Ag2BiO3 (space group Pnn2) / DFT (r2SCAN) / energy above the convex hull 0.0 meV per atom / atomisation energy per atom 3.40 eV/atom / ρ 8.60 g/cm³ / E_form (SOC) -0.559 eV/atom
ordered Cs2.5Li0.5Sb (space group P63/mmc) / r2SCAN+rVV10 / energy above the convex hull 31 meV per atom / atomisation energy per atom 1.97 eV/atom / ρ 3.84 g/cm³ / E_form (SOC) -0.581 eV/atom
Ba6RhAg2 (space group P21/c) / DFT (r2SCAN) / energy above the convex hull 5 meV per atom / atomisation energy per atom 2.82 eV/atom / ρ 4.71 g/cm³
Pm2Br5 (space group P21/m) / r2SCAN+rVV10 (remark: 4f levels left out) / energy above the convex hull 0.0 meV per atom / ρ 5.42 g/cm³ / non-4f contribution to the total magnetic moment 0.00 μB per formula unit
C10H13NO5 (space group P-1) / r2SCAN+rVV10 / energy above the convex hull 135 meV per atom / atomisation energy per atom 4.83 eV/atom / ρ 1.51 g/cm³
La10Bi8O27 (space group P1) / DFT (r2SCAN) / energy above the convex hull 3 meV per atom / atomisation energy per atom 5.65 eV/atom / ρ 7.10 g/cm³ / E_form (SOC) -2.595 eV/atom
TaMnCoAl (space group F-43m) / DFT (r2SCAN) / energy above the convex hull 59 meV per atom / atomisation energy per atom 5.19 eV/atom / ρ 10.42 g/cm³ / E_form (SOC) -0.315 eV/atom
C24H10Cl4N2 (space group C2/c) / r2SCAN+rVV10 / energy above the convex hull 323 meV per atom / atomisation energy per atom 5.53 eV/atom / ρ 1.68 g/cm³
NaPuSeS (space group R3m) / DFT (r2SCAN) / energy above the convex hull 3 meV per atom / atomisation energy per atom 4.32 eV/atom / ρ 6.18 g/cm³ / E_form (SOC) -1.846 eV/atom
MnHBr4 (space group P-1) / r2SCAN+U+rVV10 / energy above the convex hull 62 meV per atom / ρ 4.12 g/cm³
Sr6BiSb2I3 (space group C2/m) / r2SCAN+rVV10 / energy above the convex hull 11 meV per atom / atomisation energy per atom 3.55 eV/atom / ρ 4.75 g/cm³ / E_form (SOC) -1.530 eV/atom
C16H10BrN4O3Re (space group P-1) / r2SCAN+rVV10 / energy above the convex hull 251 meV per atom / atomisation energy per atom 5.41 eV/atom / ρ 2.36 g/cm³ / E_form (SOC) -0.155 eV/atom
SrCu3Zr4O12 (space group Im-3) / DFT (r2SCAN) / energy above the convex hull 69 meV per atom / atomisation energy per atom 6.26 eV/atom / ρ 5.84 g/cm³
LiHfCoSn (space group F-43m) / DFT (r2SCAN) / energy above the convex hull 16 meV per atom / atomisation energy per atom 4.38 eV/atom / ρ 10 g/cm³ / E_form (SOC) -0.402 eV/atom
Cs2NaRhI6 (space group Fm-3m) / r2SCAN+rVV10 / energy above the convex hull 50 meV per atom / atomisation energy per atom 2.83 eV/atom / ρ 4.95 g/cm³ / E_form (SOC) -1.097 eV/atom
Cu2AuF8 (space group P-1) / r2SCAN+rVV10 / energy above the convex hull 33 meV per atom / atomisation energy per atom 3.27 eV/atom / ρ 5.61 g/cm³ / E_form (SOC) -1.538 eV/atom
Cs2SeI6 (space group Fm-3m) / r2SCAN+rVV10 / energy above the convex hull 0.0 meV per atom / atomisation energy per atom 2.29 eV/atom / ρ 4.89 g/cm³ / E_form (SOC) -0.846 eV/atom
La3Ga2AlO9 (space group P-3m1) / DFT (r2SCAN) / energy above the convex hull 27 meV per atom / atomisation energy per atom 6.26 eV/atom / ρ 7.07 g/cm³
BaSi(PO4)2 (space group C2/m) / DFT (r2SCAN) / energy above the convex hull 0.0 meV per atom / atomisation energy per atom 5.85 eV/atom / ρ 3.93 g/cm³
BaBi2O4 (space group R-3m) / r2SCAN+rVV10 / energy above the convex hull 96 meV per atom / atomisation energy per atom 4.46 eV/atom / ρ 7.26 g/cm³ / E_form (SOC) -1.677 eV/atom
FrKPo2 (space group P-6m2) / r2SCAN+rVV10 / energy above the convex hull 67 meV per atom / ρ 5.36 g/cm³ / E_form (SOC) -0.769 eV/atom / DOS at the Fermi level (SOC included) 0.26 per eV per atom
C5H11F3N2 (space group P-1) / r2SCAN+rVV10 / energy above the convex hull 186 meV per atom / atomisation energy per atom 4.21 eV/atom / ρ 1.50 g/cm³
Cu2CoGeSe4 (space group Pmn21) / DFT (r2SCAN) / energy above the convex hull 20 meV per atom / atomisation energy per atom 3.62 eV/atom / ρ 5.58 g/cm³ [observed: Cu2CoGeSe4 (orthorhombic): density 5.58 g/cm³ (calculated from X-ray cell)]
EuMnSbF (space group P4/nmm) / DFT (r2SCAN) / energy above the convex hull 0.0 meV per atom / atomisation energy per atom 4.21 eV/atom / ρ 6.75 g/cm³ / E_form (SOC) -2.002 eV/atom
CsV2O4(IO3)3 (space group Ima2) / DFT (r2SCAN) / energy above the convex hull 0.0 meV per atom / atomisation energy per atom 3.95 eV/atom / ρ 4.61 g/cm³ / E_form (SOC) -1.265 eV/atom
Tl3V2F7 (space group I4/mmm) / r2SCAN+U / energy above the convex hull 18 meV per atom / ρ 7.26 g/cm³ / E_form (SOC) -2.436 eV/atom
ZrV3O9 (space group Cc) / r2SCAN+U / energy above the convex hull 50 meV per atom / ρ 2.92 g/cm³
TlSrBr3 (space group P21/m) / r2SCAN+rVV10 / energy above the convex hull 64 meV per atom / atomisation energy per atom 3.53 eV/atom / ρ 4.87 g/cm³ / E_form (SOC) -1.748 eV/atom
Rb3CeV2O8 (space group P-3m1) / r2SCAN+U / energy above the convex hull 0.0 meV per atom / ρ 4.05 g/cm³
AgVF6 (space group P42/mcm) / DFT (r2SCAN) / energy above the convex hull 7 meV per atom / atomisation energy per atom 4.15 eV/atom / ρ 4.32 g/cm³
MgVSi2O6 (space group C2/c) / r2SCAN+U / energy above the convex hull 21 meV per atom / ρ 3.41 g/cm³
C4H10BaN8O6 (space group P-1) / r2SCAN+rVV10 / energy above the convex hull 249 meV per atom / atomisation energy per atom 4.48 eV/atom / ρ 2.36 g/cm³